r2SCAN+rVV10 gives Mg2Ga2O5 (Ima2) a vertical energy gap from the conduction band edge to the next band up of 3.73 eV, a smallest separation ΔE_min to the next band for near-edge hole states of 0.52 eV, a hole effective mass in the lightest direction of 0.39 mₑ, a magnitude of the exchange splitting of the valence band edge of 0.00 eV and an energy separation between the highest and second-highest valence bands at the VBM k-point of 0.60 eV.